DFT results

We ran DFT (r2SCAN) on YGa5Al [P4/mmm] and found that its average volume of yttrium atoms by Bader partitioning is 15.5 Å^3, its average volume of gallium atoms by Bader partitioning is 22.2 Å^3 and its average volume of aluminum atoms by Bader partitioning is 9.1 Å^3. We ran DFT (r2SCAN) on orthorhombic Ru7TiO16 [Immm] and found that its average volume of titanium atoms by Bader partitioning is 7.0 Å^3, its average volume of ruthenium atoms by Bader partitioning is 10.6 Å^3 and its average volume of oxygen atoms by Bader partitioning is 10.7 Å^3. When Sc6ZnAs2 [P-62m] is calculated with DFT (r2SCAN), the average volume of scandium atoms by Bader partitioning is 14.3 Å^3, the average volume of zinc atoms by Bader partitioning is 33.2 Å^3 and the average volume of arsenic atoms by Bader partitioning is 33.1 Å^3. When orthorhombic LiRb2SbS4 [Fddd] is calculated with r2SCAN+rVV10, the average volume of rubidium atoms by Bader partitioning is 30.3 Å^3, the average volume of lithium atoms by Bader partitioning is 3.4 Å^3, the average volume of antimony atoms by Bader partitioning is 18.8 Å^3 and the average volume of sulfur atoms by Bader partitioning is 37.9 Å^3. We ran DFT (r2SCAN) on orthorhombic PdCaSi [Imm2] and found that its average volume of calcium atoms by Bader partitioning is 13.1 Å^3, its average volume of palladium atoms by Bader partitioning is 23.7 Å^3 and its average volume of silicon atoms by Bader partitioning is 20.2 Å^3. We ran r2SCAN+rVV10 on Bi2Cu2ScO4Se2 [I4/mmm] and found that its average volume of bismuth atoms by Bader partitioning is 19.6 Å^3, its average volume of copper atoms by Bader partitioning is 12.4 Å^3, its average volume of scandium atoms by Bader partitioning is 8.7 Å^3, its average volume of oxygen atoms by Bader partitioning is 12.7 Å^3 and its average volume of selenium atoms by Bader partitioning is 25.3 Å^3. When orthorhombic AlIn2Au8 [Immm] is calculated with DFT (r2SCAN), the average volume of gold atoms by Bader partitioning is 20.9 Å^3, the average volume of indium atoms by Bader partitioning is 15.7 Å^3 and the average volume of aluminum atoms by Bader partitioning is 5.7 Å^3. When monoclinic SbBrO2F6 [P2/c] is calculated with r2SCAN+rVV10, the average volume of antimony atoms by Bader partitioning is 8.2 Å^3, the average volume of bromine atoms by Bader partitioning is 13.7 Å^3, the average volume of oxygen atoms by Bader partitioning is 16.2 Å^3 and the average volume of fluorine atoms by Bader partitioning is 15.2 Å^3. When HgIBr [Cmc21] is calculated with r2SCAN+rVV10, the average volume of mercury atoms by Bader partitioning is 24.9 Å^3, the average volume of iodine atoms by Bader partitioning is 43.9 Å^3 and the average volume of bromine atoms by Bader partitioning is 37.4 Å^3. We ran DFT (r2SCAN) on tetragonal Rh3Sc2Ca [P4/mmm] and found that its average volume of calcium atoms by Bader partitioning is 12.7 Å^3, its average volume of scandium atoms by Bader partitioning is 10.1 Å^3 and its average volume of rhodium atoms by Bader partitioning is 24.1 Å^3. We ran DFT (r2SCAN) on monoclinic Ga4Au5Pd [C2/m] and found that its average volume of palladium atoms by Bader partitioning is 18.9 Å^3, its average volume of gold atoms by Bader partitioning is 21.3 Å^3 and its average volume of gallium atoms by Bader partitioning is 13.9 Å^3. We ran DFT (r2SCAN) on TlSc(SO4)2 [P-3m1] and found that its average volume of thallium atoms by Bader partitioning is 30.5 Å^3, its average volume of scandium atoms by Bader partitioning is 8.3 Å^3, its average volume of sulfur atoms by Bader partitioning is 3.5 Å^3 and its average volume of oxygen atoms by Bader partitioning is 16.6 Å^3. When Mg3VCl8 [R-3m] is calculated with r2SCAN+U+rVV10, the average volume of magnesium atoms by Bader partitioning is 5.4 Å^3, the average volume of vanadium atoms by Bader partitioning is 11.3 Å^3 and the average volume of chlorine atoms by Bader partitioning is 29.5 Å^3. We ran DFT (r2SCAN) on Cs3Al2F9 [P63/mmc] and found that its average volume of cesium atoms by Bader partitioning is 33.8 Å^3, its average volume of aluminum atoms by Bader partitioning is 3.1 Å^3 and its average volume of fluorine atoms by Bader partitioning is 15.2 Å^3. When orthorhombic CrF5 (chromium pentafluoride) [Pbcm] is calculated with r2SCAN+U+rVV10, the average volume of chromium atoms by Bader partitioning is 5.9 Å^3 and the average volume of fluorine atoms by Bader partitioning is 13.8 Å^3. When orthorhombic HgBa2S5 [Pnma] is calculated with r2SCAN+rVV10, the average volume of barium atoms by Bader partitioning is 25.8 Å^3, the average volume of mercury atoms by Bader partitioning is 27.2 Å^3 and the average volume of sulfur atoms by Bader partitioning is 28.0 Å^3. When cubic SnFeRh2 [Fm-3m] is calculated with DFT (r2SCAN), the average volume of rhodium atoms by Bader partitioning is 17.1 Å^3, the average volume of iron atoms by Bader partitioning is 10.9 Å^3 and the average volume of tin atoms by Bader partitioning is 15.0 Å^3. We ran r2SCAN+U+rVV10 on orthorhombic C3H9Cl3MnN2O2 [Pca21] and found that its average volume of nitrogen atoms by Bader partitioning is 14.2 Å^3, its average volume of hydrogen atoms by Bader partitioning is 3.4 Å^3, its average volume of manganese atoms by Bader partitioning is 10.9 Å^3, its average volume of carbon atoms by Bader partitioning is 11.1 Å^3, its average volume of oxygen atoms by Bader partitioning is 18.0 Å^3 and its average volume of chlorine atoms by Bader partitioning is 30.6 Å^3. When monoclinic RhZn2F8 [C2/m] is calculated with DFT (r2SCAN), the average volume of zinc atoms by Bader partitioning is 8.7 Å^3, the average volume of rhodium atoms by Bader partitioning is 10.6 Å^3 and the average volume of fluorine atoms by Bader partitioning is 12.9 Å^3. We ran DFT (r2SCAN) on Mg2Pd6Te [P-62m] and found that its average volume of magnesium atoms by Bader partitioning is 5.6 Å^3, its average volume of palladium atoms by Bader partitioning is 19.5 Å^3 and its average volume of tellurium atoms by Bader partitioning is 18.0 Å^3. When monoclinic Ga3Au2Ca2 [C2/m] is calculated with DFT (r2SCAN), the average volume of calcium atoms by Bader partitioning is 14.0 Å^3, the average volume of gold atoms by Bader partitioning is 28.1 Å^3 and the average volume of gallium atoms by Bader partitioning is 19.9 Å^3. When Cs2KSn2Br7 [I4/mmm] is calculated with r2SCAN+rVV10, the average volume of cesium atoms by Bader partitioning is 41.8 Å^3, the average volume of potassium atoms by Bader partitioning is 28.1 Å^3, the average volume of tin atoms by Bader partitioning is 21.8 Å^3 and the average volume of bromine atoms by Bader partitioning is 43.6 Å^3. We ran DFT (r2SCAN) on Sr2Cu2HfS5 [C2/m] and found that its average volume of strontium atoms by Bader partitioning is 18.4 Å^3, its average volume of copper atoms by Bader partitioning is 12.8 Å^3, its average volume of hafnium atoms by Bader partitioning is 12.5 Å^3 and its average volume of sulfur atoms by Bader partitioning is 26.3 Å^3. We ran DFT (r2SCAN) on hexagonal Ni3Ce7 [P63mc] and found that its average volume of cerium atoms by Bader partitioning is 25.9 Å^3 and its average volume of nickel atoms by Bader partitioning is 21.8 Å^3.